DFT results

Compound	Space group	Method	Result
2H-gallium antimonide	-	r2SCAN+rVV10	occupied Sb 5p band centre relative to the VBM -3.16 eV
CsHfHTe2	P2_1/m	r2SCAN+rVV10	occupied Te 5s band centre relative to the VBM -10.54 eV; Te 5p PDOS per atom integrated over occupied states 4.6; occupied Te 5p band centre relative to the VBM -1.96 eV
CsLiCeCl6	P-31c	r2SCAN+rVV10	occupied Cl 3p band centre relative to the VBM -0.88 eV
Cs2PbCoBr6	C2/m	r2SCAN+U+rVV10	occupied Co 3d band centre relative to the VBM -3.67 eV; Br 4p PDOS per atom integrated over occupied states 5.6; occupied Br 4p band centre relative to the VBM -1.72 eV
LaAgGe2S6	C2/c	r2SCAN meta-GGA	occupied Ge 4s band centre relative to the VBM -10.17 eV; Ge 4p PDOS per atom integrated over occupied states 2.1; S 3p PDOS per atom integrated over occupied states 4.6; occupied S 3p band centre relative to the VBM -2.42 eV
Li3AgPu2S6	C2/m	r2SCAN meta-GGA	occupied S 3p band centre relative to the VBM -2.43 eV
Fr2KAmCl6	Fm-3m	r2SCAN+rVV10	occupied Cl 3p band centre relative to the VBM -2.59 eV
Cs3GeSe3	C2/c	r2SCAN+rVV10	occupied Se 4p band centre relative to the VBM -1.24 eV